Calculated properties

formula & space group & theory & calculated band gap by G0W0 [eV] \\
\hline
CdInSbTe & Pmm2 & G0W0@r²SCAN & 0.61 \\